Computed values

| Formula | Space group | System | Functional | Result |
|---|---|---|---|---|
| rhombohedral BaMnB2O6 | R-3, no. 148 | T/K = 300 | r2SCAN+U | frequency at 50% cumulative lattice thermal conductivity 58 1/cm; frequency at 90% cumulative lattice thermal conductivity 306 1/cm |
| orthorhombic SnGaSc4O | Cmcm, no. 63 | - | r2SCAN | mean Bader atomic volume of scandium 12.4 Å3; mean Bader atomic volume of gallium 35.0 Å3; mean Bader atomic volume of tin 39.2 Å3; mean Bader atomic volume of oxygen 12.1 Å3 |
| rhombohedral Ti2HgPbO6 | R3, no. 146 | - | r2SCAN | V/N 12 Å³/atom |
| cubic GdAgCs2Cl6 | Fm-3m, no. 225 | - | r2SCAN+rVV10 | maximum chlorine nuclear quadrupole resonance (NQR) frequency 5.08 MHz |